- HfTaTi2Se8 (C2/m): r2SCAN+D3(BJ) length of lattice vector a 12.27 angstrom, unit-cell parameter b 7.173 angstrom, lattice constant c 8.708 angstrom, mass density 6.623 g/cm3, mean nearest-neighbor separation 2.574 angstrom, angle β between the conventional lattice vectors a and c 134.6 deg
- AlSiTe3 (C2/m, no. 12), +1.5% biaxial strain in the (001) plane, other dimensions held: r2SCAN0 calculated band gap 2.54 eV